In2B4N3As3 (Amm2, No. 38)
functional: r2SCAN+D3(BJ)
unit cell volume (24 atoms): 384.1 Å³
volume per atom: 16.01 Å³

Rb2MgNp2Se6 (C2/m, No. 12)
functional: r2SCAN+rVV10
unit-cell volume (22 atoms): 703.8 Å³
volume per atom: 31.99 Å³

Mg3S2Te (P-3m1)
functional: CHGNet 0.3.0 (machine-learned potential)
unit cell volume: 248.3 Å³
number of formula units Z: 2

yttrium niobate (P2/c, No. 13)
functional: PET-OMAD-S (machine-learned potential)
cell volume: 144.4 Å³
number of formula units Z: 2

Ca2TiPbO6 (Fm-3m, No. 225)
functional: DFT-PBE
volume of the conventional unit cell: 535.9 Å³
number of formula units Z: 4

Ge2ZrNbO6 (Pmm2)
functional: DFT-PBEsol
unit-cell volume: 134.2 Å³
number of atoms in the cell: 10

HgPaCl4 (Imma, No. 74)
functional: r2SCAN+rVV10
unit cell volume: 809.3 Å³
number of atoms in the cell: 24

HfZrSi2O8 (C222, No. 21)
functional: SevenNet-0 (machine-learned potential)
volume of the unit cell: 283.0 Å³
number of formula units Z: 2
volume per atom: 11.79 Å³

lithium metathioborate (I-42d, No. 122)
functional: DFT-PBEsol
unit cell volume: 231.5 Å³
number of atoms in the cell: 16

NiN6H12O4 (C2/m)
functional: rev-vdW-DF2
volume of the conventional unit cell: 371.5 Å³
number of atoms in the cell: 46
volume per atom: 8.077 Å³

AgAl3 (I4/mmm)
functional: EAM (force field)
cell volume: 133.7 Å³
number of atoms in the cell: 8
volume per atom: 16.72 Å³

MgHgZn2Te4 (R3m)
functional: DFT-r2SCAN
conventional cell volume (hexagonal axes): 756.4 Å³
number of formula units Z: 3
volume per atom: 31.52 Å³

IrCo2AlGa2 (I4mm, No. 107)
functional: SevenNet-l3i5 (machine-learned potential)
volume of the unit cell (Z = 4): 303.1 Å³
volume per atom: 12.63 Å³

tetragonal CaTiO3 (I4/mcm)
functional: DFT-PBEsol
unit-cell volume: 221.8 Å³
number of formula units Z: 4

Sr2CaGa3Ge3H3 (R3, No. 146)
functional: DFT-PBEsol
unit-cell volume (hexagonal axes, Z = 3): 649.2 Å³

copper(III) fluoride (P6322, No. 182)
functional: PBEsol+D3(BJ)
cell volume: 83.96 Å³
number of atoms in the cell: 8